Computed values

Zr2Cu2GeSiAs2 in P-4m2 was studied in r2SCAN, where its shear modulus equals 79.5 GPa, its Young's modulus equals 198 GPa, its Poisson ratio equals 0.24, its density equals 7.09 g/cm³, its hydrostatic bulk modulus equals 128 GPa and its universal anisotropy index equals 0.18.

Bi<sub>3</sub>Ni<sub>3</sub>O<sub>11</sub> in Pn-3, cubic was studied in r2SCAN, where its shear modulus equals 81 GPa and its Young's modulus equals 212 GPa.

Within r2SCAN, SbSc<sub>2</sub>Te in P6<sub>3</sub>/mmc, hexagonal is found to have a shear modulus of 41 GPa and a Young's modulus of 103 GPa.

Cd2SnSiAs4 in I-4 was studied in r2SCAN, where its shear modulus equals 29 GPa and its Young's modulus equals 76 GPa.

Within r2SCAN+rVV10, La5As4Te in Immm is found to have a shear modulus of 41.6 GPa, a Young's modulus of 104 GPa, a Poisson ratio of 0.25, a density of 6.16 g/cm³, a hydrostatic bulk modulus of 69.7 GPa and a universal anisotropy index of 1.1.

Within r2SCAN, O<sub>5</sub>OsTl<sub>2</sub> in P2<sub>1</sub>/c, monoclinic is found to have a shear modulus of 10 GPa and a Young's modulus of 25 GPa.

LaMgCuGa in F-43m was studied in r2SCAN, where its shear modulus equals 27.5 GPa, its Young's modulus equals 71.9 GPa, its Poisson ratio equals 0.31, its density equals 5.76 g/cm³, its hydrostatic bulk modulus equals 62.2 GPa and its universal anisotropy index equals 0.01.

LaNiAsO in P4/nmm was studied in r2SCAN, where its shear modulus equals 41 GPa.

BaK<sub>2</sub>O<sub>2</sub> in P-3m1, trigonal was studied in r2SCAN, where its shear modulus equals 19 GPa and its Young's modulus equals 49 GPa.

ClCuO<sub>2</sub>Ra<sub>2</sub> in R-3m, rhombohedral was studied in r2SCAN+rVV10, where its shear modulus equals 13.1 GPa, its Young's modulus equals 35.9 GPa, its Poisson ratio equals 0.37, its density equals 6.05 g/cm³, its hydrostatic bulk modulus equals 45.3 GPa and its universal anisotropy index equals 0.75.

Within r2SCAN, O<sub>6</sub>Re<sub>2</sub>Ru in Pbcn, orthorhombic is found to have a shear modulus of 137 GPa and a Young's modulus of 353 GPa.

Within r2SCAN+rVV10, Ta3TeI7 in P63mc is found to have a shear modulus of 18.3 GPa, a Young's modulus of 45.5 GPa, a Poisson ratio of 0.24, a density of 7.34 g/cm³, a hydrostatic bulk modulus of 24.6 GPa and a universal anisotropy index of 3.7.